| compound | symmetry | method | result | experiment |
|---|---|---|---|---|
| rhombohedral WS2 | - | LDA | calculated energy gap 0.96 eV | optical gap 2.07 eV (3R) |
| Sr2Ga2Al3 | C2/m | r²SCAN | avg. Bader vol. (Sr) 21.2 Å3; avg. Bader vol. (Ga) 33.3 Å3; avg. Bader vol. (Al) 22.6 Å3 | - |